Calculated properties

TM run on Ba2YAg3Bi4 (space group P-4m2) finished: density of states within about 0.4 eV of the Fermi level = 0.425 states/eV per atom
DFT-r2SCAN run on Ta9Zn2Pd25 (space group C2), large pair separation finished: density of states within about 0.4 eV of the Fermi level = 0.426 states/eV per atom, interaction energy of the pair (negative for attraction) = 0.429 eV
GAM run on Ce2TeSeCl2 (space group P4mm) finished: density of states within about 0.4 eV of the Fermi level = 2.295 states/eV per atom, spin polarisation near the Fermi level = 98.40 %, largest spin moment on one atom = 1.108 μB
WC run on NiAu4 (space group I4/m) (remark: doubtful: the average over energy may be far from the value at the Fermi level itself, and can even change the other way) finished: density of states within about 0.4 eV of the Fermi level = 0.774 states/eV per atom
OFR2 run on defect pyrochlore lead metastannate, external pressure of 6 GPa finished: density of states within about 0.4 eV of the Fermi level = 0.606 states/eV per atom
r²SCAN+SOC run on Sr3Ag8In3 (space group C2/m), neutral In vacancy (next to 4 Ag and 4 In), 28-atom cell finished: density of states within about 0.4 eV of the Fermi level = 0.429 states/eV per atom
DFT-r2SCAN run on Ca3YAl8 (space group P3m1) finished: density of states within about 0.4 eV of the Fermi level = 0.483 states/eV per atom
rev-vdW-DF2 run on TaMo3S3Se5 (space group P3m1), neutral Se-on-Mo antisite defect (site 2 of 3), 36-site supercell finished: density of states within about 0.4 eV of the Fermi level = 0.324 states/eV per atom